DFT results

With r2SCAN, we obtain for the (001) surface of Mg6Ge2Si (Immm) (ending in Mg2Ge over Mg2Si) a tensile surface stress averaged over directions of 0.4 N/m.
Calculations on the monoclinic stannous orthophosphate (001) surface (P2$_1$/c, No. 14) (terminated by Sn over O) with r2SCAN yield a tensile surface stress averaged over directions of -0.1 N/m.
With r2SCAN, we obtain for the (100) surface of Fe2AlO4 spinel (Fd-3m) (ending in half a plane of Fe2O4 over Al) a tensile surface stress averaged over directions of 0.1 N/m.
Calculations on the monoclinic Ba$_2$VS$_4$ (010) surface (P2$_1$/m, No. 11) (terminated by a half layer of S over Ba$_2$VS$_2$ and 2 S) with r²SCAN+rVV10 yield a tensile surface stress averaged over directions of 0.2 N/m.
With r2SCAN, we obtain for the tetragonal TaSiAs (001) surface (P4/nmm, No. 129) (terminated by As over Ta) a tensile surface stress averaged over directions of 2.5 N/m.
With r2SCAN, we obtain for the cubic Sr$_2$Ir (110) surface (Fm$\bar{3}$m, No. 225) (terminated by Sr$_2$Ir over Sr$_2$Ir) a tensile surface stress averaged over directions of 0.7 N/m.
Calculations on the orthorhombic PuOsB$_4$ (221) surface (Cmmm, No. 65) (terminated by 2 B over B) with r2SCAN yield a tensile surface stress averaged over directions of 2.8 N/m.
With r²SCAN+rVV10, we obtain for the triclinic V$_2$P$_4$S$_{13}$ (001) surface (P$\bar{1}$, No. 2) (terminated by P over S and 2 S) a tensile surface stress averaged over directions of 0.3 N/m.
Calculations on the trigonal ordered Sr$_{0.5}$Ca$_{0.5}$CuAs (10$\bar{1}$2) surface (P$\bar{3}$m1, No. 164) (terminated by As over Cu) with r2SCAN yield a tensile surface stress averaged over directions of 0.1 N/m.
Calculations on the (010) facet of monoclinic Mn$_2$VO$_3$(PO$_4$) (Cm, No. 8) (terminated by Mn over O) with r²SCAN+U yield a tensile surface stress averaged over directions of 0.0 N/m.
With r2SCAN, we obtain for the monoclinic CuBS$_2$ (001) surface (P2$_1$, No. 4) (terminated by CuS over B) a tensile surface stress averaged over directions of 0.5 N/m.
With r2SCAN, we obtain for the hexagonal GdRh$_3$B$_2$ (0001) surface (P6/mmm, No. 191) (terminated by a half layer of Rh over GdB$_2$) a tensile surface stress averaged over directions of 1.2 N/m.
With r2SCAN, we obtain for the trigonal ZnPtSbO$_6$ (10$\bar{1}$2) surface (P$\bar{3}$1c, No. 163) (terminated by 2 O over 2 O and PtSb) a tensile surface stress averaged over directions of 1.7 N/m.
With r2SCAN, we obtain for the rock-salt calcium monosulfide (110) surface (terminated by a half layer of CaS over CaS) a tensile surface stress averaged over directions of 0.5 N/m.
With r2SCAN, we obtain for the (130) surface of V4SiC2 (Cmcm) (ending in Si over V) a tensile surface stress averaged over directions of 3.5 N/m.
With r2SCAN, we obtain for the tetragonal IrCuZn$_2$ (100) surface (P4/mmm, No. 123) (terminated by a half layer of CuZn over IrZn) a tensile surface stress averaged over directions of 1.9 N/m.
With r²SCAN+rVV10, we obtain for the tetragonal Ba$_3$TiS$_5$ (100) surface (I4/mcm, No. 140) (terminated by Ba over 2 S) a tensile surface stress averaged over directions of 0.8 N/m.
With r2SCAN, we obtain for the triclinic Ag$_2$BiS$_3$ (212) surface (P$\bar{1}$, No. 2) (terminated by Ag$_2$BiS$_3$ over Ag$_2$BiS$_3$) a tensile surface stress averaged over directions of 0.4 N/m.
With r²SCAN+rVV10, we obtain for the (100) surface of HfTe4 (P4/mcc) (ending in Te over Te and Hf) a tensile surface stress averaged over directions of -0.2 N/m.
With r2SCAN, we obtain for the brownmillerite Ca$_2$MnAlO$_5$ (110) surface (terminated by a half layer of Mn over CaO) a tensile surface stress averaged over directions of 0.2 N/m.
With r2SCAN, we obtain for the (001) surface of TaIrSi (Pnma) (ending in Ir over Si) a tensile surface stress averaged over directions of 4.0 N/m.
With r2SCAN, we obtain for the CsCl-type CoGa (100) surface (terminated by a half layer of Ga over Co) a tensile surface stress averaged over directions of 2.0 N/m.
Calculations on the hexagonal Ti$_4$GeC$_3$ (10$\bar{1}$0) surface (P6$_3$/mmc, No. 194) (terminated by Ge (out of Ti$_2$GeC$_2$) over 2 Ti (out of Ti$_4$C$_2$), 2 C (out of Ti$_2$GeC$_2$), Ti$_2$Ge (out of Ti$_2$GeC$_2$), Ti$_2$C$_2$ (out of Ti$_4$C$_2$), Ti$_2$C$_2$ (out of Ti$_2$GeC$_2$) and Ti$_2$GeC$_2$) with r2SCAN yield a tensile surface stress averaged over directions of 1.8 N/m.
With r2SCAN, we obtain for the C40 tungsten silicide (0001) surface (terminated by WSi$_2$ over WSi$_2$) a tensile surface stress averaged over directions of 1.1 N/m.